r²SCAN with HSE06 band edges gives β-Ga<sub>2</sub>O<sub>3</sub>(001) with a NbPd<sub>3</sub> overlayer (remark: this method failed its lab check) an electron barrier of 0.50 eV and a hole barrier of 3.69 eV.